Calculated properties

With rev-vdW-DF2, we obtain for trigonal Ti2TaS2Se4 (P3m1) an energy of formation of -1.1 eV/atom.

Calculations on rhombohedral Cu2C (R-3m) with r²SCAN yield an energy of formation of 0.1 eV/atom.

With GGA-PBEsol, we obtain for rhombohedral CrBr3 (chromium tribromide) (R-3) an energy of formation of -0.8 eV/atom. Measurements on CrBr3 (R-3) find a formation enthalpy of -427 kJ/mol (298 K).

With r²SCANh, we obtain for orthorhombic Ag8SiS6 an energy of formation of -0.3 eV/atom.

With GGA-PBEsol, we obtain for spinel MnCr2S4 (Fd-3m) an energy of formation of -0.7 eV/atom.

Calculations on monoclinic VPbI4 (C2/m) with r²SCAN+U+rVV10 yield an energy of formation of -0.7 eV/atom.

With r²SCAN, we obtain for RaFeIO6 (P312) an energy of formation of -1.4 eV/atom.

With HSE06+D3(BJ), we obtain for rhombohedral MoTaS2Se2 (R3m) (remark: doubtful: it includes the strain energy of another functional's geometry) an energy of formation of -1.0 eV/atom.

With r²SCAN, we obtain for tetragonal AlPdY6 (I4/mmm) an energy of formation of -0.3 eV/atom.

With r²SCAN, we obtain for monoclinic Rh2CuSe4 (C2/m) an energy of formation of -0.4 eV/atom.

With r²SCAN, we obtain for orthorhombic WNb3 (Pmma) an energy of formation of 0.0 eV/atom.

With HSE, we obtain for monoclinic Ni2Sr2As2N (C2/m) (remark: doubtful: it includes the strain energy of another functional's geometry) an energy of formation of -0.6 eV/atom.